DFT (PBEsol) predicts that Ca2RhO4 (space group Cmce) has a volume of the unit cell of 341.8 Å³ and a number of atoms in the cell of 28. DFT (r2SCAN) predicts that BeAs2 (space group I41/amd) has a conventional cell volume of 226.0 Å³, a number of atoms in the cell of 12 and a volume per atom of 18.83 Å³. r²SCAN+rVV10 gives Na5Cu3Au2O10 (space group P-1) a cell volume of 239.6 Å³, a number of formula units Z of 1 and a volume per atom of 11.98 Å³. DFT (r2SCAN) predicts that LuInN2 (space group P3m1) has a unit-cell volume of 58.52 Å³ and a number of atoms in the cell of 4.